Simulation summary

| Compound | Space group | Theory | Remark | Result |
|---|---|---|---|---|
| Hf₂N₃V | C2/m | GGA-PBEsol | - | volume of the conventional unit cell 125.0 Å³; number of atoms in the cell 12; volume per atom 10.41 Å³ |
| Zn2SiO4 | Fd-3m | SevenNet-l3i5 (machine-learned potential) | - | volume of the conventional unit cell 564.7 Å³; number of atoms in the cell 56 |
| B2 PtTi | - | PW91+SOC | - | volume of the conventional unit cell (2 atoms) 32.19 Å³ |
| Cl₂O₄PbSb₂Sr | Amm2 | GGA-PBEsol | - | volume of the conventional unit cell (20 atoms) 367.9 Å³ |
| Ni2Be3 | I4/mmm | r²SCAN | - | volume of the conventional unit cell (Z = 2) 85.30 Å³ |
| PSbZn | P3m1 | DFT-LDA | - | volume of the conventional unit cell 57.95 Å³; number of atoms in the cell 3 |
| δ-Al₃Pd₂ | P3̄m1 | r²SCAN | - | volume of the conventional unit cell (5 atoms) 79.46 Å³ |
| AlBi₂ClS₄ | C2/m | r²SCAN | - | volume of the conventional unit cell (16 atoms) 375.9 Å³ |
| In2Sb2Te3Se2 | R-3m | r²SCAN+rVV10 | - | volume of the conventional unit cell (hexagonal axes) 851.6 Å³; number of formula units Z 3 |
| Co₂Si₃Zr | I4/mmm | r²SCAN | - | volume of the conventional unit cell 331.1 Å³; number of formula units Z 4; volume per atom 13.80 Å³ |
| Be₄Cd₃Se₈Zn | P1 | MACE-MPA-0 (machine-learned potential) | - | volume of the conventional unit cell 357.2 Å³; number of formula units Z 1; volume per atom 22.32 Å³ |
| LuN₆W₂Y | C2/c | r²SCAN | - | volume of the conventional unit cell 611.9 Å³; number of atoms in the cell 40 |
| NiPt3Si8 | Pm-3m | r²SCAN | - | volume of the conventional unit cell 183.1 Å³; number of formula units Z 1; volume per atom 15.26 Å³ |
| MnNi₂ | I4/mmm | SevenNet-l3i5 (machine-learned potential) | not the ground state | volume of the conventional unit cell (6 atoms) 63.78 Å³ |
| As₂BeCs₂Mg | Ibam | optB86b-vdW | - | volume of the conventional unit cell 657.8 Å³; number of formula units Z 4; volume per atom 27.41 Å³ |
| Al₂In₅N₃Sb₄ | R3m | GGA-PBEsol | - | volume of the conventional unit cell (hexagonal axes) 1009 Å³; number of atoms in the cell 42 |
| HfN₂Nb | P6₃/mmc | PET-MAD-S 1.6 (machine-learned potential) | - | volume of the conventional unit cell (8 atoms) 89.45 Å³; volume per atom 11.18 Å³ |
| Ba8Sb3AsH4 | I4mm | PET-MAD-S 1.6 (machine-learned potential) | - | volume of the conventional unit cell (Z = 2) 1003 Å³ |
| ferrous pyrophosphate | C2/m | r²SCAN | - | volume of the conventional unit cell (Z = 2) 241.4 Å³; volume per atom 10.97 Å³ |
| Al₂₀P₁₅Si₄ | Pmma | r²SCAN | - | volume of the conventional unit cell 1579 Å³; number of formula units Z 2 |
| Li₂S₃Sn | Cc | r²SCAN | - | volume of the conventional unit cell 533.3 Å³; number of formula units Z 4; volume per atom 22.22 Å³ |
| Pt2Cu | I41/amd | MACE-MPA-0 (machine-learned potential) | - | volume of the conventional unit cell (12 atoms) 197.6 Å³; volume per atom 16.47 Å³ |
| AsIn₄P₃ | I2₁2₁2₁ | GGA-PBE | - | volume of the conventional unit cell 870.1 Å³; number of atoms in the cell 32 |
| CaTe₃ | P4̄2₁m | r²SCAN | - | volume of the conventional unit cell (Z = 2) 255.8 Å³ |
| Ga₂PSb | I4̄2d | HSE | - | volume of the conventional unit cell (16 atoms) 387.9 Å³ |
| HfSi₈Ti₃ | C222 | DFT-LDA | - | volume of the conventional unit cell 337.6 Å³; number of atoms in the cell 24 |
| Cu5Zn | P-3m1 | GGA-PBEsol | - | volume of the conventional unit cell (Z = 1) 70.20 Å³; volume per atom 11.70 Å³ |
| NiTi₂Zr | Cmcm | r²SCAN | - | volume of the conventional unit cell (Z = 4) 270.9 Å³ |
| Ca7Pd8InTe8O48 | P1 | r²SCANh | - | volume of the conventional unit cell (Z = 1) 911.5 Å³ |
| C₂₃H₆F₁₀O₂S₂ | P1̄ | rVV10 | - | volume of the conventional unit cell 974.9 Å³; number of formula units Z 2 |
| Bi₂OPb₄ | I4/mmm | GGA-PBEsol | - | volume of the conventional unit cell (Z = 2) 399.6 Å³ |
| face-centered cubic ruthenium | - | GGA-PBE | - | volume of the conventional unit cell (4 atoms) 55.28 Å³ |